DFT results

- PbGe2Si5 (R3m): optPBE-vdW energy of formation 0.19 eV per atom
- Mg14MnSn (Amm2, orthorhombic): r2SCAN energy of formation 0.00 eV per atom
- Ni2GeSb (Pmmn): r2SCAN energy of formation -0.23 eV per atom
- ZrWC (P-62m, hexagonal): HSE06 (remark: doubtful: it includes the strain energy of another functional's geometry) energy of formation 0.11 eV per atom